Crystal; Symmetry; Functional; Remark; Relative energy E_rel (reference: Cmcm structure) [meV atom⁻¹]
IrSn; R-3m; HSE06; doubtful: it includes the strain energy of another functional's geometry; 323.5